Computed values

- CeTe2S in Cmcm: r2SCAN+rVV10 mean atoms-in-molecules (AIM) charge on Ce 1.79 e, mean atoms-in-molecules (AIM) charge on Te -0.25 e, mean atoms-in-molecules (AIM) charge on S -1.30 e
- hexagonal NaCm$_3$SiS$_7$ in P6$_3$, No. 173: r²SCAN mean atoms-in-molecules (AIM) charge on Na 0.82 e, average QTAIM charge on Cm 1.90 e, mean atoms-in-molecules (AIM) charge on Si 2.71 e, mean atoms-in-molecules (AIM) charge on S -1.32 e
- monoclinic RhMgSr$_4$ in C2/c, No. 15: r²SCAN mean atoms-in-molecules (AIM) charge on Sr 1.02 e, mean atoms-in-molecules (AIM) charge on Mg -1.99 e, mean atoms-in-molecules (AIM) charge on Rh -2.08 e
- triclinic CeNaCl$_4$ in P-1, No. 2: r2SCAN+U mean atoms-in-molecules (AIM) charge on Na 0.90 e, mean atoms-in-molecules (AIM) charge on Ce 2.11 e, mean atoms-in-molecules (AIM) charge on Cl -0.75 e
- orthorhombic PdNiAgO$_4$ in Imma, No. 74: r2SCAN+U mean atoms-in-molecules (AIM) charge on Ag 0.83 e, mean atoms-in-molecules (AIM) charge on Ni 1.40 e, mean atoms-in-molecules (AIM) charge on Pd 1.45 e, mean atoms-in-molecules (AIM) charge on O -0.92 e
- trigonal RuZnAgF$_6$ in P-31c, No. 163: r²SCAN mean atoms-in-molecules (AIM) charge on Ag 0.85 e, mean atoms-in-molecules (AIM) charge on Zn 1.51 e, mean atoms-in-molecules (AIM) charge on Ru 1.79 e, mean atoms-in-molecules (AIM) charge on F -0.69 e
- tetragonal PtSr$_2$Ba$_2$ in P4/mmm, No. 123: r²SCAN mean atoms-in-molecules (AIM) charge on Ba 0.88 e, mean atoms-in-molecules (AIM) charge on Sr 0.12 e, mean atoms-in-molecules (AIM) charge on Pt -2.01 e
- cubic Li$_6$GeI$_8$ in Fm-3m, No. 225: r2SCAN+rVV10 mean atoms-in-molecules (AIM) charge on Li 0.91 e, mean atoms-in-molecules (AIM) charge on Ge 0.75 e, mean atoms-in-molecules (AIM) charge on I -0.78 e
- cubic Ru$_4$CaP$_{12}$ in Im-3, No. 204: r²SCAN mean atoms-in-molecules (AIM) charge on Ca 1.47 e, mean atoms-in-molecules (AIM) charge on Ru 0.05 e, mean atoms-in-molecules (AIM) charge on P -0.14 e
- tetragonal FeGdSi in P4/nmm, No. 129: r²SCAN mean atoms-in-molecules (AIM) charge on Gd 1.21 e, mean atoms-in-molecules (AIM) charge on Fe 0.02 e, mean atoms-in-molecules (AIM) charge on Si -1.22 e
- Sc5Pd2 in Cccm: r²SCAN mean atoms-in-molecules (AIM) charge on Sc 1.17 e, mean atoms-in-molecules (AIM) charge on Pd -2.92 e
- AgHgGe2O6 in C2/c: r²SCAN mean atoms-in-molecules (AIM) charge on Ag 1.10 e, mean atoms-in-molecules (AIM) charge on Hg 1.10 e, mean atoms-in-molecules (AIM) charge on Ge 2.47 e, mean atoms-in-molecules (AIM) charge on O -1.19 e